DFT results

## tetragonal magnesium sulfate in I-4
HSE06 hybrid DFT results
volume of the conventional unit cell (Z = 2): 211.1 Å³
volume per atom: 17.59 Å³

## rock-salt mercury telluride in Fm-3m
GGA-PBE results
cell volume (8 atoms): 223.1 Å³
volume per atom: 27.88 Å³

## rhombohedral BaAg2Al in R-3m
PET-OMat-S (machine-learned potential) results
unit cell volume (hexagonal axes): 328.6 Å³
number of atoms in the cell: 12
volume per atom: 27.39 Å³

## triclinic Cd10Hg2SeSTe10 in P1
GGA-PBEsol results
cell volume (Z = 1): 792.8 Å³

## orthorhombic Sr4RuNbO8 in Cmmm
r2SCAN meta-GGA results
unit cell volume (28 atoms): 396.5 Å³
volume per atom: 14.16 Å³

## cubic RbCuH2 in Fd-3m
DFT-LDA results
unit cell volume: 430.9 Å³
number of atoms in the cell: 32

## pseudo-hollandite TlCr5Se8
vdW-DF-cx results
volume of the conventional unit cell (Z = 2): 558.6 Å³

## rhombohedral La3Rh2 in R-3
GGA-PBEsol results
cell volume (hexagonal axes, Z = 9): 1140 Å³
volume per atom: 25.33 Å³

## rhombohedral NdDyTe2 in R-3m
r²SCAN+rVV10 results
unit-cell volume (hexagonal axes, 12 atoms): 360.6 Å³
volume per atom: 30.05 Å³

## B5PS in P63mc
r2SCAN meta-GGA results
unit-cell volume (42 atoms): 445.2 Å³

## tetragonal NaCu2VS4 in P-42m
GGA-PBEsol results
unit cell volume: 192.9 Å³
number of formula units Z: 1

## orthorhombic Y2PtAg in Amm2
PET-OMat-S (machine-learned potential) results
conventional cell volume: 188.0 Å³
number of atoms in the cell: 8